We ran r2SCAN with HSE06 band edges on Sb substituting for Ge in hexagonal Cu1 Ge1 Se7 Y3 (P63) and found that its photoluminescence linewidth at room temperature for recombination of a valence-band hole with the defect in charge state 0 is 0.30 eV.
We ran r2SCAN with HSE06 band edges on a S antisite on the O site in monoclinic K3 O3 S1 V1 (P21/m) (Wyckoff 2e, x = 0.69, y = 0.25, z = 0.52) (remark: further charges may be stable) and found that its emission FWHM at room temperature for electron capture in charge state +1 is 0.54 eV.
We ran r2SCAN+rVV10 with HSE06 band edges on F on Se's site in Mg2TeSe (I-42d) and found that its photoluminescence linewidth at room temperature for recombination of a valence-band hole with the defect in charge state 0 is 0.61 eV.
We ran r2SCAN with HSE06 band edges on Li on Ca's site in dolomite CaMg(CO3)2 (R-3) (remark: further charges may be stable) and found that its emission FWHM at room temperature for electron capture in charge state 0 is 0.89 eV.
When Gd substituting for Th in orthorhombic dithorium oxide phosphate (Th2O(PO4)2) (Cmce) is calculated with r2SCAN with HSE06 band edges, the emission FWHM at room temperature for electron capture in charge state 0 is 0.80 eV.
When Zn vacancy in CdZn4Se4S (Imm2) (site 4d at 0 0.2 0.02) is calculated with r2SCAN with HSE06 band edges (remark: further charges may be stable), the emission FWHM at room temperature for electron capture in charge state -1 is 0.33 eV.
We ran r2SCAN with HSE06 band edges on B on N's site in wurtzite AlN (P63mc) and found that its photoluminescence linewidth at room temperature for recombination of a valence-band hole with the defect in charge state -1 is 0.58 eV.
We ran r2SCAN with HSE06 band edges on a H interstitial defect in monoclinic Cu1 Se2 Y1 (P2/m) (remark: further charges may be stable) and found that its emission FWHM at room temperature for electron capture in charge state 0 is 0.30 eV.